Task: estimate the r2SCAN+U result for UMoO5 (space group Pcca).
Answer: energy above hull 0.0 meV/atom and density 7.02 g/cm³

Task: estimate the r2SCAN+rVV10 result for BaZnCl4 (space group Pbcn).
Answer: energy above hull 0.0 meV/atom, cohesive energy 3.76 eV/atom and density 3.42 g/cm³

Q: What does r2SCAN+rVV10 give for Tl9CeTe6 (space group I4/m)?
A: The energy above hull is 0.0 meV/atom, the cohesive energy is 3.11 eV/atom, the density is 8.66 g/cm³ and the formation energy with spin-orbit coupling is -0.519 eV/atom.

Task: estimate the r2SCAN+rVV10 result for Rb3Tl3AgCl8 (space group C2/m).
Answer: energy above hull 99 meV/atom, cohesive energy 3.01 eV/atom, density 4.06 g/cm³ and formation energy with spin-orbit coupling -1.429 eV/atom

Q: What does r2SCAN give for Sc2TeO6 (space group P42/mnm)?
A: The energy above hull is 11 meV/atom, the cohesive energy is 5.73 eV/atom, the density is 4.90 g/cm³ and the formation energy with spin-orbit coupling is -2.677 eV/atom.

Q: What does r2SCAN+rVV10 give for Cs2CaGeI6 (space group P4/mmm)?
A: The energy above hull is 32 meV/atom, the cohesive energy is 3.02 eV/atom, the density is 4.37 g/cm³ and the formation energy with spin-orbit coupling is -1.349 eV/atom.

Task: estimate the r2SCAN result for calcite-type AlBO3 (space group R-3c).
Answer: energy above hull 2 meV/atom, cohesive energy 6.62 eV/atom and density 3.60 g/cm³

Q: What does r2SCAN+rVV10 give for CsCeTeCl2 (space group Cmcm)?
A: The energy above hull is 67 meV/atom, the cohesive energy is 4.26 eV/atom, the density is 4.11 g/cm³ and the formation energy with spin-orbit coupling is -2.208 eV/atom.

Task: estimate the r2SCAN+rVV10 result for SrLaAgSe3 (space group Pnma).
Answer: energy above hull 35 meV/atom, cohesive energy 4.69 eV/atom and density 5.68 g/cm³

Task: estimate the r2SCAN+U result for CdMnV2O7 (space group C2).
Answer: energy above hull 1 meV/atom and density 4.30 g/cm³

Task: estimate the r2SCAN+rVV10 result for RbKBr2 (space group R-3m).
Answer: energy above hull 4 meV/atom, cohesive energy 3.16 eV/atom and density 3.15 g/cm³

Task: estimate the r2SCAN+U result for Tl2UCl6 (space group P21/c).
Answer: energy above hull 0.0 meV/atom and density 4.77 g/cm³

Q: What does r2SCAN give for BaLaSi4N7 (space group P63mc)?
A: The energy above hull is 88 meV/atom, the cohesive energy is 5.84 eV/atom and the density is 4.84 g/cm³.

Task: estimate the r2SCAN+rVV10 result for C10H10N4O6 (space group Fdd2).
Answer: energy above hull 453 meV/atom, cohesive energy 4.75 eV/atom and density 1.69 g/cm³

Q: What does r2SCAN give for BaGeF6 (space group Fm-3m)?
A: The energy above hull is 81 meV/atom, the cohesive energy is 4.69 eV/atom and the density is 3.18 g/cm³.
Measurements on BaGeF6 (R-3m) find a density of 4.56 g/cm³.

Q: What does r2SCAN+U give for Cu(BF4)F (space group C2/c)?
A: The energy above hull is 0.0 meV/atom and the density is 3.31 g/cm³.